Computed values

| Compound | Space group | System | Functional | Remark | Result |
|---|---|---|---|---|---|
| Ga$_{4}$SiO$_{8}$ | C2/m, #12 | - | r2SCAN shifted to the HSE06 gap | - | long-wavelength limit of the optical refractive index n$_{∞}$ 1.80; high-frequency relative permittivity 3.24; 589 nm refractive index 1.82; birefringence Δn at long wavelengths 0.044; birefringence Δn at 589 nm 0.044; constringence 54 |
| YbCuIn$_{2}$ | Cmcm, #63 | - | PBEsol | - | volume per atom 21.0 Å³ per atom |
| Y$_{3}$CSe$_{2}$ | Immm, #71 | - | r²SCAN | - | volume-normalized absorption cross section of a small nanosphere in water (400–700 nm) 11 μm²/μm³; volume-normalized absorption cross section of a small nanosphere in water (700–1350 nm) 16 μm²/μm³ |
| diantimony tritelluride | C2/m, #12 | point defect Sb$_\text{i}$, growth conditions most conducive to defect formation | r2SCAN+rVV10 with HSE06 band edges | further charges may be stable; From another starting structure this defect rearranged the whole cell, so a lower form exists, its energies are upper limits, and its levels may be wrong | defect formation energy with E$_{F}$ halfway between the VBM and CBM 1.24 eV |
| Rb$_{2}$GeTe$_{3}$O$_{12}$ | R$\bar{3}$m, #166 | - | r²SCAN | - | avg. Bader vol. (Rb) 26.4 Å3; avg. Bader vol. (Ge) 5.9 Å3; avg. Bader vol. (Te) 8.4 Å3; avg. Bader vol. (O) 13.9 Å3 |
| V$_{3}$AsTe$_{3}$ | P6$_{3}$/m, #176 | (11$\bar{2}$0)-oriented surface, top layer Te, then Te, VTe and V | r²SCAN | - | surface energy 0.70 J m⁻² |
| CdBeSe$_{2}$ | Pna2$_{1}$, #33 | - | Boltzmann equation in r2SCAN | - | relative coherence contribution to the lattice thermal conductivity at 300 K (r2SCAN) 1.82 %; r2SCAN Boltzmann-transport lattice thermal conductivity anisotropy (highest/lowest direction) at 300 K 1.16; 300 K lattice thermal conductivity (LTC) in the lowest-κ direction from r2SCAN Boltzmann transport calculations 6.07 W/m-K; mean phonon Γ/ω (r2SCAN, 300 K) 1.0 %; average κ$_{L}$ at 300 K (BTE, r2SCAN) 6.61 W/m-K |
| CaNi(SO$_{4}$)$_{2}$ | C2/m, #12 | - | r2SCAN+U | - | frequency-pressure slope of the highest phonon mode 4.3 cm-1/GPa; Gruneisen parameter of the highest phonon mode 0.22; lowest mode Grüneisen parameter γ$_{i}$, excluding modes below 50 cm-1 0.11; bulk modulus 64 GPa |
| β-bismuth(III) fluoride | - | - | r²SCAN | - | B$_{0}$ 62 GPa |
| LaIrAl$_{2}$ | Cmcm, #63 | - | r²SCAN | - | optical reflectivity R at 450 nm 47 %; optical reflectivity R at 550 nm 51 %; optical reflectivity R at 633 nm 53 %; optical reflectivity R at 650 nm 53 % |
| ScCoGa | P$\bar{6}$2m, #189 | - | r²SCAN | - | EFG tensor eigenvalue V$_{zz}$ for Sc 1.23 ×10²¹ V/m²; electric field gradient asymmetry η at the scandium nucleus 0.17; size of the Sc NMR quadrupolar coupling C$_{Q}$ 6.56 MHz; Sc NQR frequency ν$_{NQR}$ (highest line) 1.40 MHz; EFG tensor eigenvalue V$_{zz}$ for Ga 4.53 ×10²¹ V/m²; electric field gradient asymmetry η at the gallium nucleus 0.20 |
| Ca$_{8}$Ag$_{2}$Sn | C2/m, #12 | - | r²SCAN | - | ρ × λ (worst axis) 46.7 ×10⁻¹⁶ Ω m² |
| vanadium dihydride | I4/mmm, #139 | - | r²SCAN | - | unscreened plasma frequency 3.97 eV; v$_{F}$,rms 3.08 ×10⁵ m/s; figure of merit ρ$_{0λ}$ 10.4 ×10⁻¹⁶ Ω m²; minimum plasma frequency 3.92 eV; largest principal value of ω$_{p}$ 4.00 eV; figure of merit ρλ along the optimal transport axis 9.29 ×10⁻¹⁶ Ω m² |
| LaSn2Te4 | Cmcm | - | r2SCAN+rVV10 | - | mean Bader charge on lanthanum atoms 1.70 e; mean Bader charge on tin atoms 0.77 e; mean Bader charge on tellurium atoms -0.81 e |
| Ag$_{3}$Sn$_{2}$Ge$_{3}$P$_{6}$ | I$\bar{4}$3m, #217 | temperature: 600, bands: hse06, carriers: holes, doping: 19 | phonons at Γ and the response to a field (r2SCAN+rVV10) | - | DC dielectric constant specified in the AMSET settings 24.5; effective polar-optical-phonon (POP) energy 17 meV |
| Sr6SnO8 | Fm-3m | - | PBEsol | - | elastic stiffness constant C$_{44}$ 50.02 GPa; Poisson's ratio ν$_{H}$ in the Hill approximation 0.251; longitudinal sound velocity v$_{l}$ (polycrystalline) 5.738 km s⁻¹; transverse elastic wave velocity in the polycrystal 3.307 km s⁻¹; Debye temperature from elastic wave velocities 423.8 K |
| Hf$_{2}$TiS$_{6}$ | C2/m, #12 | point defect Hf$_\text{i}$ | r2SCAN+rVV10 with HSE06 band edges | further charges may be stable | transition level (+4/+3) above E$_{v}$ 1.23 eV; transition level (+4/+3) below E$_{c}$ 0.08 eV; triple donor level (+3/+2) above E$_{v}$ 1.26 eV; triple donor level (+3/+2) below E$_{c}$ 0.04 eV; double donor level (+2/+1) above E$_{v}$ 1.29 eV; double donor level (+2/+1) below E$_{c}$ 0.02 eV |
| tetragonal rutile tin(IV) oxide | - | point defect Ca$_\text{Sn}$ | HSE06 | - | double acceptor level (-1/-2) above E$_{v}$ 1.14 eV; double acceptor level (-1/-2) below E$_{c}$ 1.70 eV |
| Li$_{3}$Sc(BO$_{3}$)$_{2}$ | P2$_{1}$/c, #14 | - | r²SCAN | - | formation energy -2.79 eV per atom |
| CaMoN$_{2}$ | P6$_{3}$/mmc, #194 | - | r²SCAN | - | formation energy -1.08 eV per atom |
| Mo$_{2}$FeCoIr$_{4}$ | Pmmm, #47 | (1,1) superlattice | rVV10 | doubtful: it includes the strain energy of another functional's geometry | formation energy -0.14 eV per atom |
| Ag$_{2}$ZnF$_{8}$ | P4/mcc, #124 | - | r²SCAN | - | EFG tensor eigenvalue V$_{zz}$ for Zn 0.89 ×10²¹ V/m²; electric field gradient asymmetry η at the zinc nucleus 0.00; size of the Zn NMR quadrupolar coupling C$_{Q}$ 2.63 MHz; Zn NQR frequency ν$_{NQR}$ (highest line) 0.788 MHz; EFG tensor eigenvalue V$_{zz}$ for Ag -21.8 ×10²¹ V/m²; electric field gradient asymmetry η at the silver nucleus 0.13 |
| Pd7SnSb2 | I4/mmm | - | r²SCAN | - | Pd-4d N(E$_{F}$) per eV per Pd atom 0.17; Sn-5s N(E$_{F}$) per eV per Sn atom 0.043; Sn-5p N(E$_{F}$) per eV per Sn atom 0.32; Sb-5s N(E$_{F}$) per eV per Sb atom 0.023; Sb-5p N(E$_{F}$) per eV per Sb atom 0.41 |
| Ca$_{2}$Au$_{8}$Sn | P$\bar{1}$, #2 | point defect V$_\text{Au}^{0}$ (next to 4 Au and 2 Sn), supercell size: 33 atoms | PBEsol | - | mean outward displacement of first-shell atoms from the defect site -0.357 Å; largest host-atom relaxation distance 1.300 Å |